DFT results

Calculations on Cs5TlPb8 in R-3m with DFT (r2SCAN) yield an energy above the convex hull of 14 meV per atom, a cohesive energy (E_coh) of 2.32 eV atom⁻¹, a ρ_calc of 6.67 g/cm^3 and an E_form (SOC) of -0.362 eV atom⁻¹. With hybrid DFT (HSE06), we obtain for substitutional nitrogen on the selenium site (N_Se) in ordered SiSe0.5S1.5 in Cm an acceptor ionization energy (0/−) of 0.97 eV and an Ec − ε(0/−) of 2.52 eV. With r2SCAN+DMFT at 600 K with a fixed double counting, we obtain for Ta3Mo12Co in Pm-3m (double counting: fixed, bands: r2scan, kelvin: 600) a percentage of magnetic-ion-derived states at the poorer edge of the DMFT gap Eg, reported as 0 if Eg is zero or set by a wide band of 0.00 %. Calculations on cubic Cu3Au(111) on a fcc Cu(111) substrate with r2SCAN+rVV10 yield a separation work of 3.05 J/m², a shortest film–substrate distance of 2.35 Å and a Φ(film) − Φ(substrate) of 0.0569 eV.